Calculated properties

TM predicts that orthorhombic HfTiRh2Si2 [No. 31] has a conventional cell volume of 178.2 Å³ and a number of formula units Z of 2.
r²SCAN+D3(BJ) predicts that triclinic Bi3SbSe8 [No. 1] has a cell volume of 349.3 Å³ and a number of atoms in the cell of 12.